First-principles data

crystal & symmetry & method & result \\
\hline
YSeF & Pnma, no. 62 & PET-MAD-S 1.6 (machine-learned potential) & unit cell volume (Z = 4) 263.0 Å³ \\
NbO$_{2}$F & Cc, no. 9 & r²SCAN+D3(BJ) & unit cell volume 225.5 Å³; number of atoms in the cell 16 \\
Ba$_{2}$Sr$_{3}$Pd & Immm, no. 71 & r2SCAN & unit cell volume (Z = 2) 612.9 Å³ \\
TiMoNb3Ru5 & Pm & r2SCAN & unit cell volume (10 atoms) 153.0 Å³ \\
chalcopyrite CdSiAs2 & I-42d & PBEsol & unit cell volume (16 atoms) 378.2 Å³ \\
Sc$_{2}$Ti$_{3}$Si$_{4}$ & P2$_{1}$/c, no. 14 & r2SCAN & unit cell volume (Z = 2) 295.7 Å³ \\
Nb4MoGa & P4/mcc & HSE06 & unit cell volume 211.6 Å³; number of formula units Z 2; volume per atom 17.64 Å³ \\
Zn3CdO4 & Pm-3m & PBE & unit cell volume (8 atoms) 89.45 Å³ \\
NbI$_{3}$Cl & C2/m, no. 12 & r²SCAN+rVV10 & unit cell volume (20 atoms) 672.2 Å³; volume per atom 33.61 Å³ \\
Y6Pd2LiHg3 & I4mm & HISS & unit cell volume (Z = 2) 578.9 Å³; volume per atom 24.12 Å³ \\
AgNi$_{2}$BiO$_{4}$ & C2/m, no. 12 & PBE+U & unit cell volume (32 atoms) 494.1 Å³ \\
Mn$_{2}$B & I4/mcm, no. 140 & mBEEF & unit cell volume (Z = 4) 100.8 Å³; volume per atom 8.398 Å³ \\
Rh$_{4}$SiP & P4/mmm, no. 123 & r2SCAN & unit cell volume 84.84 Å³; number of formula units Z 1 \\
Ba$_{3}$Sm$_{2}$WO$_{9}$ & Immm, no. 71 & r2SCAN & unit cell volume (Z = 4) 982.8 Å³; volume per atom 16.38 Å³ \\
tetragonal BaTiO3 & P4mm & PET-OMat-S (machine-learned potential) & unit cell volume (5 atoms) 67.56 Å³ \\
KYCuBr6 & C2 & r²SCAN+U+rVV10 & unit cell volume (Z = 2) 585.0 Å³; volume per atom 32.50 Å³ \\